Computed values

## Zn₂SiO₄ in #62, temperature: 300
Boltzmann equation in PET-MAD, on a structure that the potential relaxed and DFT didn't results
off-diagonal fraction κOD/κL at room temperature (phonon Boltzmann transport, MLFF): 20.94 %
Γ_4ph/Γ_total of heat-carrying modes (300 K, BTE, ML potential): 10.7 %
mean free path above which phonons carry half of the heat at room temperature (Boltzmann transport, machine-learned potential): 8.6 nm
κ_lat (a axis, 300 K, MLIP-BTE): 1.39 W/m·K
b-axis lattice thermal conductivity at room temperature (machine-learned interatomic potential, phonon BTE): 2.74 W/m·K
c-axis κ_lat at room temperature from Boltzmann transport with a machine-learned force field: 3.14 W/m·K

## BiThH in #187, temperature: 300
Boltzmann equation in PET-MAD, on a structure that the potential relaxed and DFT didn't results
off-diagonal fraction κOD/κL at room temperature (phonon Boltzmann transport, MLFF): 0.97 %
Γ_4ph/Γ_total of heat-carrying modes (300 K, BTE, ML potential): 11.3 %
mean free path above which phonons carry half of the heat at room temperature (Boltzmann transport, machine-learned potential): 31.0 nm
κ_lat (a axis, 300 K, MLIP-BTE): 6.39 W/m·K
b-axis lattice thermal conductivity at room temperature (machine-learned interatomic potential, phonon BTE): 6.39 W/m·K
c-axis κ_lat at room temperature from Boltzmann transport with a machine-learned force field: 11.94 W/m·K